DFT results

MACE-MPA-0 (machine-learned potential) predicts that MoPd3Rh5 (Imm2) has a cell volume of 264.3 Å³ and a number of formula units Z of 2.

r2SCAN+rVV10 gives rock-salt CdS (Fm-3m) a cell volume (Z = 4) of 160.7 Å³.

PBEsol predicts that ordered Hf$_{0.5}$Ti$_{0.5}$NiSi$_{0.5}$Ge$_{0.5}$ (No. 8) has a cell volume (24 atoms) of 362.2 Å³.

r2SCAN+rVV10 gives Bi4InSe7 (C2/m) a cell volume of 676.3 Å³ and a number of atoms in the cell of 24.

mBEEF gives WIrO$_{4}$ (No. 65) a cell volume of 131.6 Å³ and a number of atoms in the cell of 12.

PBE predicts that TiTa (P4/mmm) has a cell volume of 35.89 Å³, a number of atoms in the cell of 2 and a volume per atom of 17.94 Å³.

PBE gives NbW (Pm-3m) a cell volume of 34.15 Å³, a number of atoms in the cell of 2 and a volume per atom of 17.07 Å³.

HSE06 gives ordered InSb$_{0.6}$As$_{0.4}$ (No. 5) a cell volume of 644.0 Å³, a number of atoms in the cell of 20 and a volume per atom of 32.20 Å³.

HSE06 gives MoRh (No. 51) a cell volume of 170.8 Å³ and a number of atoms in the cell of 12.

r2SCAN predicts that bcc Ir has a cell volume of 29.82 Å³ and a number of atoms in the cell of 2.

EAM (force field) predicts that CoPd$_{2}$Ni$_{3}$ (No. 5) has a cell volume of 150.3 Å³ and a number of formula units Z of 2.

r2SCAN+rVV10 predicts that Co$_{2}$NiCu$_{3}$As$_{3}$ (No. 12) has a cell volume (144 atoms) of 1833 Å³.

r2SCAN gives ScNiCu$_{2}$ (No. 59) a cell volume of 106.6 Å³ and a number of atoms in the cell of 8.

WC predicts that Mn$_{2}$FeGa (No. 123) has a cell volume of 47.17 Å³ and a number of atoms in the cell of 4.

SevenNet-0 (machine-learned potential) gives Ti$_{2}$NbRhAl$_{4}$ (No. 47) a cell volume (8 atoms) of 126.2 Å³.

PBE predicts that In$_{4}$Ga$_{4}$P$_{2}$SbAs$_{5}$ (No. 42) has a cell volume of 1702 Å³, a number of formula units Z of 4 and a volume per atom of 26.59 Å³.